{"formula": "Al1 In1 Se3", "sg": "No. 160", "xc": "r²SCAN", "electronic contribution to the dielectric constant from r2SCAN": 6.65}
{"formula": "Hf2ZrBeN", "sg": "Cmcm", "xc": "r²SCAN", "magnetic moment [μ_B/atom]": 0.00}
{"formula": "K2Cd2PSb", "sg": "P3m1", "xc": "PET-OMAD-S (machine-learned potential)", "heat of formation [eV atom⁻¹]": -0.25}
{"formula": "C1 O4 Si1", "sg": "No. 82", "xc": "r²SCAN", "volumetric mass density [g/cm^3]": 2.78, "energy relative to the most stable decomposition products [meV/atom]": 240, "cohesive energy Ec [eV atom⁻¹]": 5.89}
{"formula": "2H-AlN", "case": "+1% biaxial (0001) strain at constant perpendicular cell length", "xc": "MEAM (force field)", "strain energy [meV/atom]": 3.374, "mean in-plane stress (negative in compression) [GPa]": 5.035}
{"formula": "ordered Ta₀.₅Nb₀.₅", "sg": "No. 221", "xc": "MACE-MPA-0 (machine-learned potential)", "cell volume per atom [Å^3/atom]": 18.3}
{"formula": "Ca1 Mn1 O6 Si2", "sg": "No. 15", "xc": "r²SCAN+U+rVV10", "volumetric mass density [g/cm^3]": 3.59, "energy relative to the most stable decomposition products [meV/atom]": -14, "observed": "density 3.56 g/cm³ (johannsenite)"}
{"formula": "Cu1 Te2 Y1", "sg": "No. 160", "xc": "r²SCAN", "volumetric mass density [g/cm^3]": 5.83, "cohesive energy Ec [eV atom⁻¹]": 4.19}
{"formula": "Ba4 Cl5 Sb1", "sg": "No. 71", "xc": "r²SCAN+rVV10", "volumetric mass density [g/cm^3]": 3.76, "energy relative to the most stable decomposition products [meV/atom]": 83, "cohesive energy Ec [eV atom⁻¹]": 4.36}
{"formula": "Ag1 Bi1 Sr1", "sg": "No. 129", "xc": "r²SCAN", "magnetic moment [μ_B/atom]": 0.00}
{"formula": "ordered K₀.₅Na₀.₅BeF₃", "sg": "No. 8", "xc": "r²SCAN+rVV10", "volumetric mass density [g/cm^3]": 2.46, "energy relative to the most stable decomposition products [meV/atom]": 40, "cohesive energy Ec [eV atom⁻¹]": 4.86}
{"formula": "monoclinic NiP2", "sg": "C2/c", "xc": "r²SCANh", "r2SCANh band gap [eV]": 1.12, "observed": "optical gap 0.73 eV (300 K, direct)"}